sulvanite (Cu3VS4) by r2SCAN => position of the strongest infrared absorption band 451 1/cm, maximum IR mode intensity 472 km/mol, sum of infrared (IR) band intensities 526 km/mol, highest polar longitudinal optical phonon frequency 459 1/cm
YCuS2 (P2/m) by r2SCAN => position of the strongest infrared absorption band 217 1/cm, maximum IR mode intensity 370 km/mol, sum of infrared (IR) band intensities 1485 km/mol, highest polar longitudinal optical phonon frequency 333 1/cm
MgHfN2 (R-3m, No. 166) by r2SCAN => position of the strongest infrared absorption band 300 1/cm, maximum IR mode intensity 4410 km/mol, sum of infrared (IR) band intensities 6915 km/mol, highest polar longitudinal optical phonon frequency 675 1/cm
cotunnite HfO2 by r2SCAN => position of the strongest infrared absorption band 264 1/cm, maximum IR mode intensity 812 km/mol, sum of infrared (IR) band intensities 2753 km/mol, highest polar longitudinal optical phonon frequency 706 1/cm
CdI2-type SiS2 (P-3m1) by r2SCAN+rVV10 and r2SCAN => position of the strongest infrared absorption band 353 1/cm, maximum IR mode intensity 1787 km/mol, sum of infrared (IR) band intensities 1878 km/mol, highest polar longitudinal optical phonon frequency 592 1/cm
BaVO2(PO4) (P21/c, No. 14) by r2SCAN => position of the strongest infrared absorption band 913 1/cm, maximum IR mode intensity 1187 km/mol, sum of infrared (IR) band intensities 7644 km/mol, highest polar longitudinal optical phonon frequency 1153 1/cm
CdS (R3m, No. 160) by r2SCAN+rVV10 and r2SCAN => position of the strongest infrared absorption band 237 1/cm, maximum IR mode intensity 355 km/mol, sum of infrared (IR) band intensities 548 km/mol, highest polar longitudinal optical phonon frequency 300 1/cm [expt.: CdS (phase not stated): zone-centre LO phonon = 305 cm⁻¹ (single crystal, 80 K, A1 and E1 not separated, Raman scattering)]
AlVO4 (P63mc, No. 186) by r2SCAN => position of the strongest infrared absorption band 916 1/cm, maximum IR mode intensity 3781 km/mol, sum of infrared (IR) band intensities 6842 km/mol, highest polar longitudinal optical phonon frequency 1083 1/cm
brookite TiO2 by r2SCAN => position of the strongest infrared absorption band 217 1/cm, maximum IR mode intensity 1589 km/mol, sum of infrared (IR) band intensities 6792 km/mol, highest polar longitudinal optical phonon frequency 872 1/cm
Sr(OH)Cl (P63mc, No. 186) by r2SCAN => position of the strongest infrared absorption band 617 1/cm, maximum IR mode intensity 402 km/mol, sum of infrared (IR) band intensities 1081 km/mol, highest polar longitudinal optical phonon frequency 3768 1/cm
InNbF6 (R-3, No. 148) by r2SCAN => position of the strongest infrared absorption band 558 1/cm, maximum IR mode intensity 1650 km/mol, sum of infrared (IR) band intensities 3291 km/mol, highest polar longitudinal optical phonon frequency 694 1/cm
Mo2SeS3 (P3m1) by r2SCAN+rVV10 and r2SCAN => position of the strongest infrared absorption band 357 1/cm, maximum IR mode intensity 48.0 km/mol, sum of infrared (IR) band intensities 115 km/mol, highest polar longitudinal optical phonon frequency 467 1/cm
Na3Sn2ClF6 (R-3c, No. 167) by r2SCAN => position of the strongest infrared absorption band 406 1/cm, maximum IR mode intensity 823 km/mol, sum of infrared (IR) band intensities 2625 km/mol, highest polar longitudinal optical phonon frequency 509 1/cm
NH4GdP4O12 (C2/c, No. 15) by r2SCAN and HSE06 => position of the strongest infrared absorption band 997 1/cm, maximum IR mode intensity 2666 km/mol, sum of infrared (IR) band intensities 17681 km/mol, highest polar longitudinal optical phonon frequency 3381 1/cm
cubic CsCdCl3 (Pm-3m) by r2SCAN+rVV10 and r2SCAN => position of the strongest infrared absorption band 246 1/cm, maximum IR mode intensity 387 km/mol, sum of infrared (IR) band intensities 749 km/mol, highest polar longitudinal optical phonon frequency 280 1/cm
Y2GeO5 (P21/c, No. 14) by r2SCAN => position of the strongest infrared absorption band 363 1/cm, maximum IR mode intensity 706 km/mol, sum of infrared (IR) band intensities 5915 km/mol, highest polar longitudinal optical phonon frequency 851 1/cm